[r2SCAN meta-GGA] Mn2Co2NiPtGa2 (space group #115): average Mn Bader charge = 0.69 e, average Co Bader charge = -0.13 e, average Ni Bader charge = -0.52 e, average Pt Bader charge = -1.32 e, average Ga Bader charge = 0.36 e
[r2SCAN meta-GGA] Y3Zn9Ge2 (space group #71): average Y Bader charge = 1.63 e, average Zn Bader charge = -0.37 e, average Ge Bader charge = -0.80 e
[r2SCAN meta-GGA] Ti2RhCu (space group #139): average Ti Bader charge = 1.37 e, average Rh Bader charge = -1.75 e, average Cu Bader charge = -0.98 e
[r2SCAN+rVV10] C5H10ClN3 (space group P21/c): average C Bader charge = 0.44 e, average H Bader charge = 0.24 e, average N Bader charge = -1.28 e, average Cl Bader charge = -0.77 e